Simulation summary

| crystal | symmetry | functional | result |
|---|---|---|---|
| YInSi2O7 | C2 | DFT (LDA) | unit cell volume 266.0 Å³; number of atoms in the cell 22; volume per atom 12.09 Å³ |
| SrMgSe2 | R-3m | PBEsol+D3 | conventional cell volume (hexagonal axes) 293.5 Å³; number of atoms in the cell 12 |